SOGGA gives SrGe2Cl6 [#12] a hole effective mass mh* harmonically averaged over directions of 2.607 m_0.